Task: estimate the HSE06 + SOC result for conduction electrons in CaNbVO$_6$ [P$\bar{3}$1c, No. 163] (remark: The electrons are so heavy that they may hop rather than move in bands, which the calculation assumes).
Answer: peak relaxation-time-normalized power factor at room temperature 14 ×10¹⁰ W/(m K² s), peak relaxation-time-normalized power factor at 600 K 14 ×10¹⁰ W/(m K² s) and peak relaxation-time-normalized power factor at 900 K 12 ×10¹⁰ W/(m K² s)